Simulation summary

r2SCAN, by a search for non-collinear orders run on LaCoSb2 (P4/nmm) finished: net moment with spins free to turn = 0.00 μB per formula unit